formula, symmetry, functional, result
rock-salt SrTe, Fm-3m, r2SCAN+D4, unit-cell volume (8 atoms) 298.1 Å³
Al1 Mo4 N5, "P3m1, No. 156", r²SCAN, volume of the conventional unit cell (Z = 8) 774.4 Å³
Ta3VNb2N6, P31m, PBEsol, cell volume (12 atoms) 131.6 Å³; volume per atom 10.97 Å³
Re1 S1 Se5 W2, "Cm, No. 8", r2SCAN+D3(BJ), volume of the unit cell 359.1 Å³; number of atoms in the cell 18
Fe2P-type dipalladium silicide, -, AM05, unit cell volume 124.3 Å³; number of formula units Z 3
Hf2 Pb1 Ru1, "P4/nmm, No. 129", r²SCAN, volume of the unit cell 172.6 Å³; number of atoms in the cell 8; volume per atom 21.57 Å³
AgAl4, Immm, r²SCAN, cell volume (Z = 2) 162.9 Å³; volume per atom 16.29 Å³
Cs1 Ir1 O8 P2, "C2/m, No. 12", HSE06, unit cell volume 374.9 Å³; number of formula units Z 2
Ge4 Hf1 Mn1 Ni1 Zn2, "P3m1, No. 156", r²SCAN, unit cell volume 1300 Å³; number of formula units Z 8
Zn2HgO3, C2/m, BEEF-vdW, cell volume (Z = 2) 155.0 Å³
Ge2Sn3Si2C, Amm2, SCAN+rVV10, cell volume (16 atoms) 366.1 Å³; volume per atom 22.88 Å³
Al8 Au1 Pt3, "Pm-3m, No. 221", EAM (force field), cell volume V 210.0 Å³; number of atoms in the cell 12